Computed values

When LiCuClBr in P3m1 is calculated with PET-MAD-S 1.6 (machine-learned potential), the conventional cell volume is 85.63 Å³ and the number of atoms in the cell is 4.
When SrCaPt2Ga in C2 is calculated with HSE06 hybrid DFT, the conventional cell volume (10 atoms) is 226.6 Å³ and the volume per atom is 22.66 Å³.
We ran revPBE+D3(BJ) on alpha-AlF$_{3}$ in R$\bar{3}$c, #167 and found that its conventional cell volume (hexagonal axes, Z = 6) is 264.9 Å³.
We ran r2SCAN meta-GGA on NiAs-type MgSe and found that its conventional cell volume is 82.19 Å³, its number of formula units Z is 2 and its volume per atom is 20.55 Å³.
When Ti2NbIn in Fm-3m is calculated with DFT (PBEsol), the conventional cell volume (16 atoms) is 278.9 Å³.
When HfAlC2 in R-3m is calculated with DFT (PBE), the conventional cell volume (hexagonal axes) is 136.8 Å³ and the number of atoms in the cell is 12.
We ran DFT (PBEsol) on Hf$_{2}$Zr$_{2}$CN$_{3}$ in P$\bar{3}$m1, #164 and found that its conventional cell volume is 94.60 Å³, its number of atoms in the cell is 8 and its volume per atom is 11.83 Å³.
When Ta2Ni5Ir2Se in I4/mmm is calculated with r2SCAN+rVV10, the conventional cell volume (40 atoms) is 558.8 Å³.
When Ag2HgGeTeS3 in Cm is calculated with HSE06 hybrid DFT, the conventional cell volume is 405.3 Å³, the number of formula units Z is 2 and the volume per atom is 25.33 Å³.
When KSe in P-6m2 is calculated with r2SCAN meta-GGA, the conventional cell volume (4 atoms) is 139.1 Å³.
When Zn$_{3}$HgS$_{4}$ in Amm2, #38 is calculated with HSE06 hybrid DFT, the conventional cell volume is 359.6 Å³ and the number of formula units Z is 2.
We ran r2SCAN meta-GGA on Er$_{2}$Rh$_{9}$B$_{6}$ in P6/mmm, #191 and found that its conventional cell volume is 227.1 Å³ and its number of atoms in the cell is 17.
We ran DFT-LDA on B2 MnZn in Pm-3m and found that its conventional cell volume is 24.38 Å³ and its number of formula units Z is 1.
We ran r2SCAN meta-GGA on Nb13V2O15 in P4/mmm and found that its conventional cell volume (Z = 1) is 367.2 Å³.
We ran DFT (PBE) on HgTe in P3$_{2}$21, #154 and found that its conventional cell volume (6 atoms) is 202.5 Å³.
When Cs3Ag2I in C2/c is calculated with DFT (PBEsol), the conventional cell volume is 1280 Å³ and the number of formula units Z is 4.
When Zr$_{2}$ZnGa$_{3}$ in R$\bar{3}$m, #166 is calculated with PET-MAD-S 1.6 (machine-learned potential), the conventional cell volume (hexagonal axes) is 300.9 Å³ and the number of atoms in the cell is 18.
When K5V10O4F17 in Cmmm is calculated with r2SCAN+U, the conventional cell volume is 956.9 Å³ and the number of atoms in the cell is 72.
We ran DFT (PBEsol) on Cs2PdI6 in Fm-3m and found that its conventional cell volume (Z = 4) is 1397 Å³.
We ran r2SCAN meta-GGA on Ta2TiB6 in P6/mmm and found that its conventional cell volume is 80.19 Å³ and its number of atoms in the cell is 9.
We ran BEEF-vdW on AlI$_{3}$ in P2$_{1}$/c, #14 and found that its conventional cell volume (16 atoms) is 798.2 Å³ and its volume per atom is 49.89 Å³.
We ran bond-order (force field) on CdZn2Te3 in Imm2 and found that its conventional cell volume is 352.9 Å³ and its number of atoms in the cell is 12.
We ran revPBE+D3 on CsSmGeSe$_{4}$ in P2$_{1}$2$_{1}$2$_{1}$, #19 and found that its conventional cell volume (Z = 4) is 859.6 Å³.
When ordered Ta$_{0.5}$Nb$_{0.5}$Al$_{3}$ in C2/m, #12 is calculated with DFT (PBEsol), the conventional cell volume is 499.9 Å³ and the number of atoms in the cell is 32.